Simulation summary

According to PBEsol on HSE06 bands, valence-band holes in β-GaS [#194] has a density of states mass of all valleys at 300 K of 1.1 m_e, an effective density of states at 300 K of 3.1 ×10¹⁹ per cm³, a modelled Seebeck coefficient at 1e18 per cm3 at 300 K of 450 μV/K, a modelled highest power factor at 300 K of 7.2 μW/(cm K²), an electronic permittivity of 5.90 and a static permittivity of 8.1.